Calculated properties

[r2SCAN] Y2Zr in I4/mmm: plasma energy = 2.14 eV, rms band velocity at the Fermi level = 2.32 ×10⁵ m/s, resistivity–mean free path product (ρλ) = 26.9 ×10⁻¹⁶ Ω m², minimum plasma frequency = 2.06 eV, ω_p,max = 2.18 eV, ρλ product along the best axis = 26.0 ×10⁻¹⁶ Ω m²
[r2SCAN+rVV10] Cs2Tl2SnBr6 in C2/m: cell volume per atom = 39.8 A^3/atom
[r2SCAN] amorphous Zr78P22 (remark: a learned potential made the glass; this method failed its lab check): κ_e + κ_ph at 300 K = 4.44 W/(m K), electronic thermal conductivity at 300 K = 3.90 W/(m K), lattice thermal conductivity at 300 K = 0.54 W/(m K)
[r2SCAN] LaPtCuSn2 in P2_1/m: theoretical density = 9.52 g/cm^3
[r2SCAN+U] SrZnCoF6 in P-31c, at 300 kelvin: κ_L = 3.4 W/(m K), κ_lat without phonon-isotope scattering = 3.4 W/(m K), κ_ph with boundary scattering for 100 nm grains = 2.7 W/(m K), phononic thermal diffusivity = 1.3 mm²/s, C_V = 2.55 MJ/(m³ K), anharmonic linewidth/frequency (heat-capacity-weighted, %) = 3.8
[PBEsol] Rb3CuI2 in Immm, fixed Rb3AuI2 cell: minimum optical phonon frequency ω_min at the Γ point (imaginary modes negative) = 33.70 cm-1
[PBEsol] K4CuAgSbBi in Cm (remark: doubtful: two programs disagree under PBEsol): m_e* = 0.33 m_e
[r2SCAN+rVV10] Sr4As in Pm-3m: interband ε_2 at 0.5 eV = 25, interband ε_2 at 0.75 eV = 22, interband ε_2 at 1 eV = 16, interband ε_2 at 1.25 eV = 15, interband ε_2 at 1.5 eV = 8.7, interband ε_2 at 2 eV = 6.2
[r2SCAN+rVV10] Na2ErScTe4 in P2/m: enthalpy of formation = -1.48 eV per atom
[HSE06] Ca2NiTe4O10Cl2 in P-1, point defect V_Cl⁰, 38 atoms/cell: theoretical max. energy gap near E_F = 1.794 eV, theoretical energy gap between occupied and unoccupied states = 1.794 eV, total spin magnetic moment of the cell = 3 μB, largest local spin magnetic moment μ_spin = 1.717 μB
[r2SCAN+rVV10] NaZn2InCl6 in C2/c: absolute value of eQV_zz/h at the zinc nucleus = 9.85 MHz, highest zero-field quadrupole resonance frequency of the Zn nuclei = 2.65 MHz, In-site V_zz = 3.02 ×10²¹ V/m², asymmetry parameter η of the In EFG tensor = 0.79, absolute value of eQV_zz/h at the indium nucleus = 56.3 MHz, highest zero-field quadrupole resonance frequency of the In nuclei = 8.89 MHz
[r2SCAN and HSE06] gadolinium aluminate (GdAlO3) in R-3c: static dielectric constant κ = 29.3; vs experimental value: GdAlO3 (Pnma): static permittivity 18.4 (ceramic, at 10 GHz)
[r2SCAN+rVV10] a-Si-La-P-O (cation ratio Si:La:P = 50:39:11) (remark: a learned potential made the glass; this method failed its lab check; its conductivities tend to be low): thermal conductivity at 100 K from Allen-Feldman theory = 0.342 W/(m K), thermal conductivity at 150 K from Allen-Feldman theory = 0.438 W/(m K), thermal conductivity at 200 K from Allen-Feldman theory = 0.502 W/(m K), thermal conductivity at 250 K from Allen-Feldman theory = 0.548 W/(m K), thermal conductivity at 400 K from Allen-Feldman theory = 0.630 W/(m K), thermal conductivity at 500 K from Allen-Feldman theory = 0.661 W/(m K)
[r2SCAN with HSE06 band edges] CaPdP2O7 in Imma, N on O's site, site 4e at 0 0.25 0.66, in the growth that favours it most (remark: further charges may be stable): defect formation energy at the valence band maximum (q = -1) = 4.54 eV
[r2SCAN] NbPd2Zn in P4/mmm: Nb-site V_zz = -0.93 ×10²¹ V/m², asymmetry parameter η of the Nb EFG tensor = 0.00, absolute value of eQV_zz/h at the niobium nucleus = 7.20 MHz, highest zero-field quadrupole resonance frequency of the Nb nuclei = 1.20 MHz, Pd-site V_zz = 0.55 ×10²¹ V/m², asymmetry parameter η of the Pd EFG tensor = 0.00
[r2SCAN] La2PdCuSb2O2 in P-4m2: cell volume per atom = 20.4 A^3/atom
[r2SCAN+rVV10] Y4Bi3Te in I4/mmm: enthalpy of formation = -1.27 eV per atom
[PBEsol] ZnCdSSe in Pmc21: cell volume per atom = 23.4 A^3/atom
[r2SCAN] MnPtPaO6 in C2/c, at 300 kelvin: phononic part of the thermal conductivity for heat flow along the crystallographic a axis = 6.8 W/(m K), lattice contribution to the b-axis thermal conductivity = 4.5 W/(m K), κ_L along c = 4.5 W/(m K)
[HSE06] Ag6OsF12 in R-3: theoretical minimum direct band gap = 0.24 eV
[r2SCAN] Mo4ZnAlC2 in P-6m2: plasma energy = 4.63 eV, rms band velocity at the Fermi level = 5.06 ×10⁵ m/s, resistivity–mean free path product (ρλ) = 12.2 ×10⁻¹⁶ Ω m², minimum plasma frequency = 2.38 eV, ω_p,max = 5.42 eV, ρλ product along the best axis = 9.11 ×10⁻¹⁶ Ω m²
[r2SCAN] Y2FePt4Si3 in P-4m2 (remark: metallic, and in good metals electrons carry most of the heat): Pugh ratio (K/G) = 3.83, longitudinal acoustic velocity = 4.58 km s⁻¹, transverse speed of sound = 2.02 km s⁻¹, v_m = 2.28 km s⁻¹, Debye temperature = 263 K, minimum lattice thermal conductivity = 0.72 W/(m K)
[r2SCAN] Cs2TlRuF6 in Fm-3m: net magnetic moment μ = 0.10 μ_B/atom
[GW (G0W0 from HSE06)] ordered Ga0.5Al0.5N in P3m1: theoretical bandgap energy = 5.01 eV
[r2SCAN] BaCu2S2 in Pnma: Cu–S nearest-neighbor distance = 2.34 Å, Ba–S nearest-neighbor distance = 3.08 Å
[r2SCAN+U+rVV10] Rb3V2Br9 in P6_3/mmc: VB effective density of states at 300 K = 1.9e+20 per cm³, energy separation to the next valence band of the same spin = 0.00 eV, absolute energy difference between the majority- and minority-spin VBMs = 0.43 eV
[MS2] BaLa2In2S7 in Pbam: cell volume per atom = 24.6 A^3/atom
[r2SCAN+U] delafossite CuCoO2 in R-3m, at 600 K: phononic part of the thermal conductivity for heat flow along the crystallographic a axis = 47 W/(m K), lattice contribution to the b-axis thermal conductivity = 47 W/(m K), κ_L along c = 47 W/(m K)
[r2SCAN] SrGaS3 in P-1, at 300 kelvin: phonon frequency below which 50% of the heat is carried for a grain size of 100 nm = 46 cm-1, phonon frequency below which 90% of the heat is carried for a grain size of 100 nm = 130 cm-1
[r2SCAN+rVV10] CuAsO4 in C2/m, at 600 kelvin: κ_L ∥ a (within one 100 nm grain) = 3.5 W/(m K), phonon thermal conductivity in the b direction inside one 100 nm grain = 32 W/(m K), lattice contribution to the thermal conductivity along c within one grain of size 100 nm = 10 W/(m K)
[r2SCAN] RhPtAuIn in F-43m: N(E_F) including spin-orbit coupling = 0.21 per eV per atom
[HSE06] InTaF6 in Fm-3m, (110) facet, terminated by 2 F over InTaF2, from the bulk band edges: surface ionization energy = 7.87 eV